La4MgSn12 (Im-3m) by r²SCAN → La 5d orbital occupancy per atom 2.2, centroid of the occupied La 5d PDOS (EF = 0) -2.74 eV, La 4f orbital occupancy per atom 0.2, centroid of the occupied La 4f PDOS (EF = 0) -1.15 eV, Sn 5s orbital occupancy per atom 1.5, centroid of the occupied Sn 5s PDOS (EF = 0) -7.16 eV
LiAg2AsSe4 (I-4) by r²SCAN+rVV10 → mean atoms-in-molecules (AIM) basin volume for Li 3.6 Å³, mean atoms-in-molecules (AIM) basin volume for Ag 23.5 Å³, mean atoms-in-molecules (AIM) basin volume for As 18.2 Å³, mean atoms-in-molecules (AIM) basin volume for Se 32.1 Å³
Sn2Mn5Si (Cmmm) by BEEF-vdW (remark: doubtful: it includes the strain energy of another functional's geometry) → ΔHf 0.14 eV per atom
CrRb2Br2Cl2 (Cmce) by HSE06 → computed E_gap 2.86 eV
Ga5P2AsSb2 (I-4m2), lattice parameters set to In5P2AsSb2 values by PET-OMAD-S+D3(BJ) (machine-learned potential) → B0 22 GPa
ZrTe2 (R-3m), nanosheet, layer count 1 by HSE06+D3(BJ) → computed E_gap 0.00 eV
UNaO3 (R3c) by r²SCAN+U shifted to the HSE06 gap → long-wavelength index of refraction 2.00, ε∞ 4.00, refractive index n (λ = 589 nm) 2.05, birefringence in the long-wavelength limit 0.006, birefringence at 589 nm 0.007, Abbe coefficient 29
dirhodium phosphide (110) (Fm-3m) on top of gallium nitride (110) (F-43m) by r²SCAN+rVV10 with HSE06 band edges (remark: this method failed a lab check: a barrier's change between two metals on one substrate) → n-SBH 1.22 eV, p-SBH 1.78 eV
FeMgP4O12 (C2/c) by r²SCAN+U → Fe 3d orbital occupancy per atom 6.2, occupied Fe 3d band center relative to the valence band maximum -3.03 eV, P 3p orbital occupancy per atom 1.0, occupied P 3p band center relative to the valence band maximum -7.20 eV, O 2p orbital occupancy per atom 4.9, occupied O 2p band center relative to the valence band maximum -4.85 eV
MgUF6 (Fm-3m) by r²SCAN+U → electric field gradient Vzz at Mg -0.009 ×10²¹ V/m², EFG asymmetry parameter η at the Mg site 0.00, abs(CQ) for Mg 0.045 MHz, highest Mg NQR frequency 0.014 MHz, electric field gradient Vzz at F 5.11 ×10²¹ V/m², EFG asymmetry parameter η at the F site 0.09
AgMg16La2 (R3m) by r²SCAN → average net Bader charge per La atom 1.16 e, average net Bader charge per Ag atom -2.06 e
gamma-Ca2SiO4 (Pnma), O vacancy (VO), 8d site (0.16, 0.56, 0.3) by r²SCAN with HSE06 band edges (remark: further charges may be stable) → (2+/+) level relative to the valence band maximum 3.23 eV, (2+/+) level's depth below the conduction band minimum 2.69 eV, (+/0) level relative to the valence band maximum 3.25 eV, (+/0) level's depth below the conduction band minimum 2.68 eV
Ag3Zn (I4/mmm) by RPA@r²SCAN → ΔHf -0.04 eV per atom
TaLi7O6 (R3), uniaxial [0001] strain of -1.2% by GW (G₀W₀@PBE) → computed E_gap 6.65 eV
Ba3As2O (Pbam), at 300 kelvin by r²SCAN+rVV10 → a-axis lattice thermal conductivity 0.80 W/mK, lattice thermal conductivity κl in the b direction 0.72 W/mK, κph ∥ c 1.4 W/mK
Pd3CuSe6 (R3) by r²SCAN → electronic DOS at the Fermi energy 0.48 per eV per atom
W3BiTl2O12 (R-3m) by HSE06 → computed E_gap 0.34 eV
CrN (I4/mmm), uniaxial [100] strain of -2% by PBEsol+DMFT → largest long-lived d-shell local moment in the paramagnetic state 2.651 Bohr magnetons, largest instantaneous d-electron local moment 2.904 Bohr magnetons
BiNi3O6 (R3) by r²SCAN+U+rVV10 → net spin moment 0.10 μ_B/atom
Cu2YTlF8 (I422) by HSE06 → largest absolute integrated magnetization in any Cu atomic sphere 0.82 Bohr magnetons
B2 AlIr, wavelength: 633, thickness: 10 by r²SCAN → plasma energy (minimum over polarisation directions) 4.36 eV, principal plasma energy ratio ħω_p,mid/ħω_p,max 1, reflectivity R(λ = 633 nm) 47 %, LSPR quality factor −ε′/ε″ (λ = 633 nm) 0.00, lightness in CIE L*a*b* colour space 72, color coordinate a* 3
MoCrO4F (P4/nmm) by r²SCAN+U → antiferromagnetic transition temperature 39 K, magnetic transition temperature (MFA) 68 K, Curie–Weiss θ -87 K, spin-wave bandwidth 13 meV, highest magnon speed 6.3 km s⁻¹
Pd3SbTe (Pmc21) by r²SCAN → absorption cross section per particle volume (C_abs/V) for a small sphere immersed in water, 400 to 700 nm 24 μm²/μm³, absorption cross section per particle volume (C_abs/V) for a small sphere immersed in water, 700 to 1350 nm 5.3 μm²/μm³
PaCe2Tl2S6 (C2/m) by HSE06 → computed minimum direct band gap 2.10 eV
Ga3Cu2Y2 (C2/m) by r²SCAN → Y 4d orbital occupancy per atom 2.1, centroid of the occupied Y 4d PDOS (EF = 0) -2.05 eV, Cu 3d orbital occupancy per atom 9.7, centroid of the occupied Cu 3d PDOS (EF = 0) -3.35 eV, Ga 4s orbital occupancy per atom 1.1, centroid of the occupied Ga 4s PDOS (EF = 0) -6.73 eV
Ta4CN3(221) surface (Pm-3m), terminated by Ta2CN over Ta2N2 by r²SCAN → work function 4.59 eV
RhPd2In3 (P4/mmm) by r²SCAN → Js 0.015 T, P(EF) 9 %
YLuAgO2 (I4mm) by HSE06 → electronic density of states near the Fermi level (within about 0.4 eV) 0.153 states/eV per atom, highest Γ-point phonon frequency of the simulation cell 607.8 cm^-1, mixing energy relative to Y2AgO2 and Lu2AgO2 in the I4/mmm structure 1.702 meV/atom
RuLa2NaO6 (C2/m) by PBEsol (remark: not the ground state) → lowest ω_opt(Γ) (< 0 if imaginary) 76.54 cm^-1
AlZn2SrSi (Imm2) by r²SCAN → C44 62.6 GPa, C55 68.0 GPa, C66 48.8 GPa
Bi2GeTe4 (R-3m) by optB88-vdW → net spin moment 0.00 μ_B/atom
Cu5Sc4Sr (P4/mmm) by r²SCAN → imaginary dielectric function ε2 (interband only) at 3 eV 7.6, imaginary dielectric function ε2 (interband only) at 5 eV 7.5